First-principles data

Ta3AgSi (P4/nmm); r2SCAN; volume of the conventional unit cell 167.9 Å³; number of atoms in the cell 10; volume per atom 16.79 Å³
Heusler Co2MnSi (Fm-3m); AM05; volume of the conventional unit cell (16 atoms) 171.2 Å³; volume per atom 10.70 Å³
Lu2IClBr4 (P1); PET-OMat-S+D3(BJ) (machine-learned potential); volume of the conventional unit cell 270.6 Å³; number of formula units Z 1
ordered Cs0.5K0.5MnN2 (F-43m); r2SCAN; volume of the conventional unit cell 506.9 Å³; number of atoms in the cell 32; volume per atom 15.84 Å³